DFT results

MACE-MPA-0 (machine-learned potential) run on NbC (space group P-6m2) finished: cell volume V (2 atoms) = 23.51 Å³
mBEEF run on Sc3Pd2Au (space group P4/mmm) finished: cell volume V (Z = 1) = 110.4 Å³, volume per atom = 18.40 Å³